## ScFe3C [Pm-3m]
r2SCAN meta-GGA results
shortest Fe–C distance: 1.96 Å
shortest Sc–Fe distance: 2.77 Å

## amorphous Ge0.6Al0.4O1.8 on GaN
r2SCAN with hybrid band edges results
remark: a learned potential made the glass
VBO (semiconductor − the insulator): 2.061 eV

## Y2Sc4O9 [P6_3cm]
r2SCAN meta-GGA results
computed Eg: 3.62 eV

## yttrium(III) selenite [P6_3/m]
r2SCAN meta-GGA results
DOS effective mass md* of the conduction band: 1.4 mₑ
effective DOS Nc (T = 300 K): 4.3e+19 cm^-3
splitting between the lowest and second-lowest conduction bands: 0.11 eV
hole effective mass: 9.7 mₑ
m*_DOS,h: 16 mₑ
VB effective density of states at 300 K: 1.6e+21 cm^-3

## CaZn2WN4 [Pmn21], at 600 K
r2SCAN meta-GGA results
a-axis κph within one 100 nm crystallite: 3.9 W/(m K)
b-axis lattice thermal conductivity of a single 100 nm grain: 2.6 W/(m K)
c-axis lattice thermal conductivity of a single 100 nm grain: 3.5 W/(m K)

## ScMo2B2 [P4/mbm]
r2SCAN meta-GGA results
unscreened Drude plasma energy: 4.05 eV
minimum unscreened plasma energy over polarizations: 3.50 eV
lowest plasmon energy: 22.00 eV
absorptance averaged over the solar spectrum in the opaque limit: 45 %
visible light transmission (VLT) through a 10 nm film: 17 %
spectral extent of optical hyperbolicity: 0.00 eV

## YIn6, (100) film, about 10 Å thick, with Zn for the outermost In
HSE06 hybrid DFT results
electronic DOS in a window of about ±0.2 eV centered on the Fermi energy: 0.564 states/eV per atom

## SmHoCl3 [C2/m]
HSE06 hybrid DFT results
remark: 4f levels left out
computed Eg: 1.18 eV

## Mg2PbSiPAs3 [P1]
DFT (PBEsol) results
K0: 55 GPa

## Mo5As4 [I4/m]
r2SCAN meta-GGA results
optical dielectric constant (real part, 633 nm): 6.4
ε2 at 633 nm: 20

## ZnCoO(PO4) [P-1]
HSE06 hybrid DFT results
computed smallest direct gap: 3.08 eV

## L10 PdZn(101) surface [P4/mmm], PdZn termination above PdZn
r2SCAN meta-GGA results
isotropic surface stress f (tensile positive): 2.3 N/m

## Pd3Te8(10-11) surface [R-3]
r2SCAN meta-GGA results
surface formation energy: 0.31 J/m^2

## CuRhO2 [P6_3/mmc], p-type transport
HSE06 + spin-orbit coupling results
thermopower at 300 K for a doping level of 1e+18 cm⁻³: 729 μV K⁻¹
thermopower at 300 K for a doping level of 1e+19 cm⁻³: 531 μV K⁻¹
thermopower at 300 K for a doping level of 1e+20 cm⁻³: 336 μV K⁻¹
thermopower at 300 K for a doping level of 1e+21 cm⁻³: 155 μV K⁻¹

## CsBrCl2 [P63/mmc]
TASK results
electron effective mass m*: 2.75 mₑ

## C10H14ClNO3 [P2_1]
r2SCAN+rVV10 results
shortest H–O distance: 0.98 Å
shortest H–N distance: 1.03 Å
shortest C–H distance: 1.08 Å
shortest C–O distance: 1.21 Å
distance between nearest carbon atoms: 1.39 Å
shortest H–Cl distance: 2.11 Å

## K3HgInS4 [P2_12_12_1], S vacancy (V_S)
the study of a defect in HSE06 (with r2SCAN's lattice and size correction) results
HSE06 donor ionization energy: 1.83 eV
distance of the deepest anion-vacancy transition level from the closest band edge in HSE06: 1.06 eV

## LiZrIrSi [F-43m]
MACE-MPA-0 (machine-learned potential) results
heat of formation: -0.78 eV per atom

## LiInNpBr6 [P-31c]
r2SCAN+U results
computed Eg: 1.05 eV

## KCaSiO3(OH) [P21]
r2SCAN shifted to the HSE06 gap results
static refractive index n(0): 1.62
ion-clamped dielectric constant: 2.61
index of refraction at 589 nm: 1.63
long-wavelength refractive-index anisotropy: 0.017
Δn at 589 nm: 0.017
Abbe value: 66

## RbV(SO4)2 [R-3]
r2SCAN+U results
energy above the convex hull: 0.0 meV atom⁻¹
ρ_calc: 3.25 g/cm³

## Cs2MnW3O12 [R-3m]
r2SCAN+U shifted to the HSE06 gap results
direct absorption onset at α = 1 μm⁻¹: 3.14 eV
computed absorption threshold measured from the band-gap energy: 0.33 eV
direct absorption onset at α = 10 μm⁻¹: 3.45 eV
absorption coefficient at 589 nm from direct transitions: 0.00 per μm
limiting efficiency of a 0.5-micrometre-thick solar cell based on the direct absorption spectrum: 2.9 %

## Y4ZrN5 [I4/m]
r2SCAN meta-GGA results
per-atom electron population of the occupied Y(4d) states: 1.5
occupied Y 4d band center relative to the Fermi level: -3.68 eV
per-atom electron population of the occupied Zr(4d) states: 2.2
occupied Zr 4d band center relative to the Fermi level: -3.99 eV
per-atom electron population of the occupied N(2p) states: 4.2
occupied N 2p band center relative to the Fermi level: -3.69 eV

## ordered Mg0.5Cd0.5O [R3m], interstitial Mg (Mg_i), at the allowed chemical potentials that minimize its formation energy
r2SCAN with HSE06 band edges results
remark: further charges may be stable
defect formation energy ΔHD,q (q = +2, EF = EV): -1.61 eV
defect formation energy ΔHD,q (q = +1, EF = EV): 0.32 eV
defect formation energy ΔHD,q (q = 0, EF = EV): 2.44 eV